Computed values

Cu2O [P2_1/m], hole transport by r²SCAN + SOC (remark: The undoped crystal's own electrons and holes change the coefficient by 10 μV/K or more up to 10²⁰ per cm³ at 300 K, up to 10²⁰ at 600 K and up to 10²¹ at 900 K, and the second set's often at heavier doping and lower temperature too. Those values, of which some even have their sign reversed, hang on the overlap, and on giving electrons and holes the same relaxation time. r2SCAN can close a real gap. HSE06 gives these bands a gap of 0.35 eV) → maximum S²σ/τ at room temperature 7.8 ×10¹⁰ W/(m K² s), maximum S²σ/τ at 600 K 20 ×10¹⁰ W/(m K² s), maximum S²σ/τ at 900 K 31 ×10¹⁰ W/(m K² s)
amorphous InGaZnO4, H on O's site, mean over sites, Fermi level at the valence band's top, against H2 molecules and O2 molecules by DFT-HSE06 (remark: this method failed its lab check; a learned potential made the glass; only 1 of 6 sites gave a value; the carrier often lies away from the defect) → E_form for charge state -1 7.51 eV